At the SevenNet-0+D3(BJ) (machine-learned potential) level, BaSnSeO6 (space group P312, #149) shows a cell volume V (9 atoms) of 136.8 Å³. According to DFT-r2SCAN, WReC2 (space group P-6m2) has a cell volume V of 40.72 Å³ and a number of formula units Z of 1. According to DFT-r2SCAN, Sc3RhCu2Al3 (space group P-62m) has a cell volume V of 151.7 Å³ and a number of formula units Z of 1. At the DFT-HSE06 level, Sr2CaMoO6 (space group C2/m, #12) shows a cell volume V (20 atoms) of 275.2 Å³ and a volume per atom of 13.76 Å³.